rhombohedral Co<sub>2</sub>Ir<sub>3</sub> [R-3m] / DFT (r2SCAN) / resistivity times mean free path along worst axis: 15.5 ×10⁻¹⁶ Ω m²
tetragonal Ca<sub>2</sub>Rh<sub>5</sub>InGa<sub>2</sub> [P4/mbm] / DFT (r2SCAN) / resistivity times mean free path along worst axis: 28.5 ×10⁻¹⁶ Ω m²
rhombohedral BaAu<sub>9</sub>Bi<sub>2</sub> [R-3m] / DFT (r2SCAN) / resistivity times mean free path along worst axis: 28.5 ×10⁻¹⁶ Ω m²
tetragonal Fe<sub>2</sub>IrSi [P4mm] / DFT (r2SCAN) / resistivity times mean free path along worst axis: 21.7 ×10⁻¹⁶ Ω m² / spin polarisation of current: 52 %
rhombohedral Ce<sub>6</sub>PaO<sub>12</sub> [R-3] / r2SCAN+U / resistivity times mean free path along worst axis: 207 ×10⁻¹⁶ Ω m² / spin polarisation of current: 100 %
BaAg9In4 [I4/mcm] / DFT (r2SCAN) / resistivity times mean free path along worst axis: 21.8 ×10⁻¹⁶ Ω m²
FrCo5Se8 [C2/m] / DFT (r2SCAN) / resistivity times mean free path along worst axis: 721 ×10⁻¹⁶ Ω m²
tetragonal SrPd<sub>2</sub>GaAl [P4/nmm] / DFT (r2SCAN) / resistivity times mean free path along worst axis: 37.2 ×10⁻¹⁶ Ω m²
monoclinic Y<sub>2</sub>Ti<sub>4</sub>Al<sub>3</sub>C<sub>3</sub> [C2/c] / DFT (r2SCAN) / resistivity times mean free path along worst axis: 78.5 ×10⁻¹⁶ Ω m²
monoclinic Ca<sub>3</sub>Au<sub>4</sub>In<sub>7</sub> [C2/m] / DFT (r2SCAN) / resistivity times mean free path along worst axis: 27.3 ×10⁻¹⁶ Ω m²
orthorhombic Sc<sub>3</sub>Ag<sub>4</sub>Si<sub>4</sub> [Immm] / DFT (r2SCAN) / resistivity times mean free path along worst axis: 66.4 ×10⁻¹⁶ Ω m²
monoclinic La<sub>8</sub>CoGa<sub>2</sub> [C2/m] / DFT (r2SCAN) / resistivity times mean free path along worst axis: 42.4 ×10⁻¹⁶ Ω m² / spin polarisation of current: 10 %
rhombohedral Pd<sub>2</sub>PtAu [R3m] / DFT (r2SCAN) / resistivity times mean free path along worst axis: 17.2 ×10⁻¹⁶ Ω m² / spin polarisation of current: 7 %
orthorhombic MgAuZn<sub>2</sub> [Cmcm] / DFT (r2SCAN) / resistivity times mean free path along worst axis: 18.7 ×10⁻¹⁶ Ω m²
tetragonal Nb<sub>2</sub>CoAu [P4/mmm] / DFT (r2SCAN) / resistivity times mean free path along worst axis: 15.9 ×10⁻¹⁶ Ω m²
Ca2InN [Cmcm] / DFT (r2SCAN) / resistivity times mean free path along worst axis: 488 ×10⁻¹⁶ Ω m²
triclinic In<sub>3</sub>GaSn<sub>3</sub> [P-1] / DFT (r2SCAN) / resistivity times mean free path along worst axis: 12.7 ×10⁻¹⁶ Ω m²
rhombohedral Zr<sub>2</sub>SbSe<sub>2</sub> [R-3m] / r2SCAN+rVV10 / resistivity times mean free path along worst axis: 192 ×10⁻¹⁶ Ω m²
La₂Rh₅ZnB₂ [P4/mbm] / DFT (r2SCAN) / resistivity times mean free path along worst axis: 25.4 ×10⁻¹⁶ Ω m²
orthorhombic Ca<sub>2</sub>YPt [Amm2] / DFT (r2SCAN) / resistivity times mean free path along worst axis: 35.8 ×10⁻¹⁶ Ω m²
In2Ga5Sn2 [C2/m] / DFT (r2SCAN) / resistivity times mean free path along worst axis: 15.6 ×10⁻¹⁶ Ω m²
Mg8ZnIn2 [Immm] / DFT (r2SCAN) / resistivity times mean free path along worst axis: 16.0 ×10⁻¹⁶ Ω m²
monoclinic AuInBi [C2/m] / r2SCAN+rVV10 / resistivity times mean free path along worst axis: 22.6 ×10⁻¹⁶ Ω m²
monoclinic Ag<sub>2</sub>Br<sub>3</sub> [C2/m] / r2SCAN+rVV10 / resistivity times mean free path along worst axis: 365 ×10⁻¹⁶ Ω m² / spin polarisation of current: -15 %
orthorhombic Ag<sub>3</sub>Te<sub>2</sub>Se [Immm] / DFT (r2SCAN) / resistivity times mean free path along worst axis: 12.1 ×10⁻¹⁶ Ω m²
HfFeB4 [Cmmm] / DFT (r2SCAN) / resistivity times mean free path along worst axis: 32.5 ×10⁻¹⁶ Ω m²
tetragonal BaCu<sub>2</sub>Sb<sub>2</sub> [I4/mmm] / DFT (r2SCAN) / resistivity times mean free path along worst axis: 38.2 ×10⁻¹⁶ Ω m²
hexagonal Ti<sub>6</sub>Sn<sub>2</sub>As [P-62m] / DFT (r2SCAN) / resistivity times mean free path along worst axis: 63.4 ×10⁻¹⁶ Ω m²
orthorhombic CsSnI<sub>4</sub> [Cmcm] / r2SCAN+rVV10 / resistivity times mean free path along worst axis: 592 ×10⁻¹⁶ Ω m²
orthorhombic Y<sub>6</sub>Co<sub>2</sub>Sn [Immm] / DFT (r2SCAN) / resistivity times mean free path along worst axis: 74.1 ×10⁻¹⁶ Ω m² / spin polarisation of current: 35 %
monoclinic Mg<sub>2</sub>In<sub>12</sub>Sn<sub>5</sub> [C2/m] / DFT (r2SCAN) / resistivity times mean free path along worst axis: 21.0 ×10⁻¹⁶ Ω m²
tetragonal CaCu<sub>8</sub>Sb<sub>4</sub> [I4/m] / DFT (r2SCAN) / resistivity times mean free path along worst axis: 32.6 ×10⁻¹⁶ Ω m²